Computed values

At the r²SCAN level, NaLi<sub>2</sub>LaP<sub>2</sub> (P-3m1) shows a rms displacement at 298 K (Na, c) of 0.115 Å, a rms displacement at 298 K (Na, perpendicular to c) of 0.122 Å, a rms displacement at 298 K (Li, c) of 0.152 Å, a rms displacement at 298 K (Li, perpendicular to c) of 0.112 Å, a rms displacement at 298 K (La, c) of 0.084 Å and a rms displacement at 298 K (La, perpendicular to c) of 0.083 Å.

According to r²SCAN, MgZn<sub>2</sub>F<sub>6</sub> (P-31m) has a rms displacement at 298 K (Mg, c) of 0.078 Å, a rms displacement at 298 K (Mg, perpendicular to c) of 0.081 Å, a rms displacement at 298 K (Zn, c) of 0.099 Å, a rms displacement at 298 K (Zn, perpendicular to c) of 0.079 Å, a rms displacement at 298 K (F, c) of 0.098 Å and a rms displacement at 298 K (F, perpendicular to c) of 0.094 Å.

According to r²SCAN, Y3AlO6 (Cmc21) has a rms displacement at 298 K (Y, a) of 0.064 Å, a rms displacement at 298 K (Y, b) of 0.066 Å, a rms displacement at 298 K (Y, c) of 0.063 Å, a rms displacement at 298 K (Al, a) of 0.070 Å, a rms displacement at 298 K (Al, b) of 0.064 Å and a rms displacement at 298 K (Al, c) of 0.058 Å.

According to r²SCAN, Sr2LaIrO6 (R-3) has a rms displacement at 298 K (O, c) of 0.112 Å and a rms displacement at 298 K (O, perpendicular to c) of 0.102 Å.

At the r²SCAN level, TbCl₂F (C2/c) shows a rms displacement at 298 K (Tb, a) of 0.086 Å, a rms displacement at 298 K (Tb, b) of 0.086 Å, a rms displacement at 298 K (Tb, c) of 0.080 Å, a rms displacement at 298 K (Cl, a) of 0.107 Å, a rms displacement at 298 K (Cl, b) of 0.123 Å and a rms displacement at 298 K (Cl, c) of 0.116 Å.

At the r²SCAN+U level, pyroxene SrMnGe<sub>2</sub>O<sub>6</sub> shows a rms displacement at 298 K (Ge, a) of 0.065 Å, a rms displacement at 298 K (Ge, b) of 0.074 Å, a rms displacement at 298 K (Ge, c) of 0.069 Å, a rms displacement at 298 K (O, a) of 0.090 Å, a rms displacement at 298 K (O, b) of 0.092 Å and a rms displacement at 298 K (O, c) of 0.089 Å.

According to r²SCAN, Sr<sub>6</sub>AlIr<sub>2</sub>O<sub>12</sub> (C2/m) has a rms displacement at 298 K (Sr, a) of 0.081 Å, a rms displacement at 298 K (Sr, b) of 0.081 Å, a rms displacement at 298 K (Sr, c) of 0.069 Å, a rms displacement at 298 K (Al, a) of 0.060 Å, a rms displacement at 298 K (Al, b) of 0.060 Å and a rms displacement at 298 K (Al, c) of 0.067 Å.

According to r²SCAN, delta-FeAl<sub>3</sub>Si<sub>2</sub> (Pbcn) has a rms displacement at 298 K (Fe, a) of 0.056 Å, a rms displacement at 298 K (Fe, b) of 0.056 Å, a rms displacement at 298 K (Fe, c) of 0.056 Å, a rms displacement at 298 K (Al, a) of 0.083 Å, a rms displacement at 298 K (Al, b) of 0.085 Å and a rms displacement at 298 K (Al, c) of 0.075 Å.